formula, symmetry, system, expt., functional, result
CaSc2Te4, P2/m, at 300 K, -, r2SCAN+rVV10, "median phonon group velocity (heat-carrying modes, minimum-κ direction) 1.1 km s⁻¹; median τph (heat carriers, lowest-κ direction) 20 ps"
YMnIr, Imma, -, -, r²SCAN, plasma frequency 3.71 eV; Fermi-surface rms average of vF 3.95 ×10⁵ m/s; ρ0λ product 15.4 ×10⁻¹⁶ Ω m²; lowest free-carrier plasma energy 3.57 eV; maximum plasma frequency 3.95 eV; resistivity × MFP along the best axis 14.0 ×10⁻¹⁶ Ω m²
LiB6C, Amm2, "(011) surface, ending in 2 C over Li, from the bulk band edges", -, r²SCAN, surface ionization energy 5.38 eV
CsCd2BO3BrCl, R3, -, -, Hartree-Fock, G_Hill 9.72 GPa; Hill Young's modulus EH 25.93 GPa; elastic constant C11 58.97 GPa; elastic constant C12 21.05 GPa; elastic constant C13 16.19 GPa
TaFeCoIn, F-43m, -, -, r²SCAN, atomic volume 14.6 Å^3/atom
V6CO2, P-31m, on the lattice of Ti6CO2, -, HSE06, average DOS within approximately ±0.2 eV of the Fermi level 0.623 states/eV per atom
beta-NaFeO2-type MgSiN2, -, -, -, r²SCAN, lowest zone-center optical phonon frequency (negative if imaginary) 223.3 cm⁻¹; average electronic part of the relative permittivity 4.074; orientationally averaged refractive index in the long-wavelength limit 2.018
tetragonal Mn2Sb, P4/nmm, -, "ordered moment = 3.9 μB (for Mn, site II, neutron diffraction)", PBE0, Mn spin moment 4.58 μB
Ti4NiAg, P4/mmm, -, -, r²SCAN, density of states at the Fermi level 0.68 per eV per atom
TlDyTe2, R-3m, holes, -, HSE06, peak thermoelectric power factor per relaxation time at 300 K 1.9 ×10¹⁰ W/(m K² s); peak thermoelectric power factor per relaxation time at 600 K 5.1 ×10¹⁰ W/(m K² s); peak thermoelectric power factor per relaxation time at 900 K 9.4 ×10¹⁰ W/(m K² s)
ZnSnGe2O6, C2/c, at 300 K, -, r²SCAN, lattice thermal conductivity 1.2 W/mK; isotopically pure lattice thermal conductivity 1.2 W/mK; lattice thermal conductivity κL for 100 nm grains 1.2 W/mK; lattice component of thermal diffusivity 0.58 mm²/s; heat capacity at constant volume (Cv) 2.16 MJ/(m³ K); heat-capacity-weighted relative anharmonic linewidth (% of phonon frequency) 6.9
Cs2KYBr6, P4/mmm, P4/mmm order with 67% unlike pairs, -, PBEsol, atomic volume 39.4 Å^3/atom